cubic cesium hexafluorosilicate in Fm-3m, #225 by HSE06 => ε∞ 1.89, frequency of the lowest-lying optic mode at the zone centre 58 cm-1, highest zone-centre phonon wavenumber with the longitudinal-optical (LO) correction 777 cm-1
monoclinic sodium tetrafluoroberyllate in P21/c, #14 by r²SCAN => ε∞ 1.75, lowest optical phonon frequency 81 cm-1, highest zone-centre phonon wavenumber with the longitudinal-optical (LO) correction 948 cm-1, polar coupling factor 1/ε(∞) − 1/ε(0) 0.348
tetragonal ZnPd(CN)4 in I-4m2, #119 by r²SCAN => ε∞ 2.77, frequency of the lowest-lying optic mode at the zone centre 67 cm-1, highest zone-centre phonon wavenumber with the longitudinal-optical (LO) correction 2276 cm-1
hexagonal K3Ta3O6(BO3)2 in P-62m, #189 by r²SCAN => ε∞ 3.87, frequency of the lowest-lying optic mode at the zone centre 52 cm-1, highest zone-centre phonon wavenumber with the longitudinal-optical (LO) correction 1417 cm-1, average frequency of the IR-active modes 119 cm-1
orthorhombic lanthanum dioxymonocyanamide in Cmce, #64 by r²SCAN => ε∞ 4.33, frequency of the lowest-lying optic mode at the zone centre 104 cm-1, highest zone-centre phonon wavenumber with the longitudinal-optical (LO) correction 2059 cm-1, average frequency of the IR-active modes 181 cm-1
Ba2PN3 in Cmcm by r²SCAN => ε∞ 5.45, frequency of the lowest-lying optic mode at the zone centre 67 cm-1, highest zone-centre phonon wavenumber with the longitudinal-optical (LO) correction 1026 cm-1, average frequency of the IR-active modes 186 cm-1
monoclinic Cs2Li2ZrTe4 in C2/m, #12 by r²SCAN => ε∞ 6.93, lowest optical phonon frequency 44 cm-1, highest zone-centre phonon wavenumber with the longitudinal-optical (LO) correction 354 cm-1, maximum refractive index n over all polarization directions 2.96, maximum principal-axis Born charge Z* for Zr 8.57 e
tetragonal NaZnVO4 in I-4, #82 by r²SCAN => ε∞ 3.06, frequency of the lowest-lying optic mode at the zone centre 128 cm-1, highest zone-centre phonon wavenumber with the longitudinal-optical (LO) correction 917 cm-1, average frequency of the IR-active modes 206 cm-1